Calculated properties

We ran GGA-PBEsol on cubic perovskite BiAlO$_3$ (Pm-3m) and found that its unit cell volume is 53.20 Å³ and its number of atoms in the cell is 5.
When InB3Sb4 (Cm) is calculated with r²SCAN, the unit cell volume (Z = 2) is 349.3 Å³.